Computed values

r²SCAN with HSE06 band edges predicts that Cu vacancy in AgCuGa2O4 [P-6m2] has a unpaired electrons (charge 0) of 1 and a unpaired electrons (charge -1) of 0.00.